Calculated properties

crystal	space group	system	method	WF [eV]
Ta2NbMo3	P4/mmm	(110) surface, 4.5 Å film	HSE06	4.5
Ca₂LaY	P4mm, #99	(110) surface plane, 10.5 Å film	vdW-DF-cx	1.7
Ta₂W₃Si₁₀	C2/m, #12	(101) surface plane	r2SCAN	4.8
Ta₅Mo₄	I4/mmm, #139	(110) surface plane, 6.8 Å film	r2SCAN+SOC	4.8
HfVGe	I4/mmm, #139	(101) surface plane, terminated by half a layer of Hf over Ge	r2SCAN	4.0
YCoSi₂	P2₁/m, #11	(100) surface plane	r2SCAN	3.1
MoCo	R3̄m, #166	(101̄4) surface plane	r2SCAN	4.6
CuMnCr4Se8	F-43m	(111) surface, ending in half a plane of Cr over Cu	r2SCAN	4.9
BaAu₆Ge	R3̄m, #166	(112̄0) surface plane, 10.2 Å film	r2SCAN+D3(BJ)-ATM	4.6
Rh₂AgZn₃	Cmmm, #65	(010) surface plane, 19.0 Å film	PBEsol	4.8
ReAl₆	Cmcm, #63	(111) surface plane, terminated by Al over Al and 2 Al	r2SCAN	4.3
CaYAgAl	F4̄3m, #216	(110) surface plane, 5.1 Å film	HSE06	3.2